First-principles data

| compound | symmetry | system | theory | result |
|---|---|---|---|---|
| YLuAu6 | Pmm2 | +1.5% uniaxial strain along [001], other dimensions held | PET-OMat-S (machine-learned potential) | E<sub>strained</sub> − E<sub>unstrained</sub> 2.306 meV/atom; uniaxial stress (tension positive) 2.370 GPa |
| Bi3S3O2 | I4/mmm | +2.4% biaxial strain in the (001) plane, other dimensions held | r²SCAN+D3(BJ) | E<sub>strained</sub> − E<sub>unstrained</sub> 16.03 meV/atom; average in-plane normal stress (+ tensile, − compressive) 4.921 GPa |
| HgCdC<sub>4</sub>N<sub>4</sub>S<sub>4</sub> | I-4 | +3% strain along [100], no Poisson relaxation | PBEsol | E<sub>strained</sub> − E<sub>unstrained</sub> 1.080 meV/atom; uniaxial stress (tension positive) 0.530 GPa |
| Cs2H2Te | C2/c | +1% biaxial strain in the (010) plane | PBEsol | E<sub>strained</sub> − E<sub>unstrained</sub> 0.248 meV/atom; average in-plane normal stress (+ tensile, − compressive) 0.145 GPa |
| PdHF<sub>6</sub> | C2/m | (001) plane strained biaxially by +1.5% | rev-vdW-DF2 | E<sub>strained</sub> − E<sub>unstrained</sub> -0.472 meV/atom; average in-plane normal stress (+ tensile, − compressive) 0.501 GPa |
| LaTa<sub>2</sub>Ge<sub>2</sub> | I4/mmm | (100) plane strained biaxially by +0.75% | PET-OMAD-S (machine-learned potential) | E<sub>strained</sub> − E<sub>unstrained</sub> 0.585 meV/atom; average in-plane normal stress (+ tensile, − compressive) 0.988 GPa |
| cubic cadmium telluride | - | strained +1.5% in shear between [110] and [001] | PBEsol | E<sub>strained</sub> − E<sub>unstrained</sub> 0.476 meV/atom; stress in shear 0.296 GPa |
| ordered HgSe<sub>0.4</sub>Te<sub>0.6</sub> | R3m | uniaxial [1-100] strain of -0.75% | PBEsol | E<sub>strained</sub> − E<sub>unstrained</sub> 0.151 meV/atom; uniaxial stress (tension positive) -0.231 GPa |
| wurtzite aluminum nitride | - | -2.25% (11-20) biaxial strain, out-of-plane dimension fixed | r²SCAN | E<sub>strained</sub> − E<sub>unstrained</sub> 17.01 meV/atom; average in-plane normal stress (+ tensile, − compressive) -12.09 GPa |
| indium vanadate | Cmcm | uniaxial [100] strain of -1.6% | r²SCAN | E<sub>strained</sub> − E<sub>unstrained</sub> 1.661 meV/atom; uniaxial stress (tension positive) -2.433 GPa |
| CuIr<sub>7</sub> | Fm-3m | (001) plane strained biaxially by -2% | HSE06 | E<sub>strained</sub> − E<sub>unstrained</sub> 22.34 meV/atom; average in-plane normal stress (+ tensile, − compressive) -13.01 GPa |
| NbNi<sub>2</sub>Al<sub>8</sub> | Immm | (100) plane strained biaxially by +4.5% | r²SCAN | E<sub>strained</sub> − E<sub>unstrained</sub> 34.10 meV/atom; average in-plane normal stress (+ tensile, − compressive) 7.732 GPa |
| platinum monosulfide | P4<sub>2</sub>/mmc | strained +2.25% in shear between [110] and [001] | PBEsol | E<sub>strained</sub> − E<sub>unstrained</sub> 0.822 meV/atom; stress in shear 0.642 GPa |
| SnZrO<sub>3</sub> | Amm2 | (010) plane strained biaxially by +1% | PET-OMat-S (machine-learned potential) | E<sub>strained</sub> − E<sub>unstrained</sub> 1.678 meV/atom; average in-plane normal stress (+ tensile, − compressive) 1.807 GPa |
| Pt2Si | I4/mmm | +1% uniaxial strain along [110] | PET-OMat-S (machine-learned potential) | E<sub>strained</sub> − E<sub>unstrained</sub> 1.038 meV/atom; uniaxial stress (tension positive) 1.882 GPa |
| Y4CoCuS2 | Amm2 | +3% biaxial strain in the (001) plane, other dimensions held | SevenNet-0 (machine-learned potential) | E<sub>strained</sub> − E<sub>unstrained</sub> 20.77 meV/atom; average in-plane normal stress (+ tensile, − compressive) 4.967 GPa |
| ordered In<sub>0.75</sub>Ga<sub>0.25</sub>S | Cm | (100) plane strained biaxially by -1% | PET-OMat-S+D3(BJ) (machine-learned potential) | E<sub>strained</sub> − E<sub>unstrained</sub> 1.506 meV/atom; average in-plane normal stress (+ tensile, − compressive) -0.984 GPa |
| zinc germanium nitride | R-3m | (10-10) plane strained biaxially by +1% | r²SCAN | E<sub>strained</sub> − E<sub>unstrained</sub> 2.643 meV/atom; average in-plane normal stress (+ tensile, − compressive) 4.459 GPa |
| Ga<sub>2</sub>NAs | P3m1 | (0001) plane strained biaxially by -1% | PET-MAD-S 1.6 (machine-learned potential) | E<sub>strained</sub> − E<sub>unstrained</sub> 2.064 meV/atom; average in-plane normal stress (+ tensile, − compressive) -2.018 GPa |
| SrCuInS3 | Cmcm | -0.5% uniaxial strain along [001] | r²SCAN | E<sub>strained</sub> − E<sub>unstrained</sub> 0.141 meV/atom; uniaxial stress (tension positive) -0.367 GPa |
| ordered Sn<sub>0.5</sub>Si<sub>0.125</sub>Ge<sub>0.375</sub> | Cm | uniaxial [001] strain of +0.5% | PBEsol | E<sub>strained</sub> − E<sub>unstrained</sub> 0.148 meV/atom; uniaxial stress (tension positive) 0.375 GPa |
| Li<sub>3</sub>Tl<sub>2</sub>Br<sub>5</sub> | C2/m | (001) plane strained biaxially by +0.5% | MACE-MPA-0 (machine-learned potential) | E<sub>strained</sub> − E<sub>unstrained</sub> 0.154 meV/atom; average in-plane normal stress (+ tensile, − compressive) 0.168 GPa |
| CaAlF<sub>6</sub> | Fm-3m | uniaxial [111] strain of +1.5% | PET-MAD-S 1.6 (machine-learned potential) | E<sub>strained</sub> − E<sub>unstrained</sub> 0.278 meV/atom; uniaxial stress (tension positive) 0.361 GPa |
| disilver trioxide | Fdd2 | (100) plane strained biaxially by -2% | MACE-MPA-0 (machine-learned potential) | E<sub>strained</sub> − E<sub>unstrained</sub> 3.420 meV/atom; average in-plane normal stress (+ tensile, − compressive) -2.118 GPa |